CuZnP2O7 (C2) by r²SCAN => nearest-neighbour bond length d(P–O) 1.51 Å, nearest-neighbour bond length d(Cu–O) 1.96 Å, nearest-neighbour bond length d(Zn–O) 1.96 Å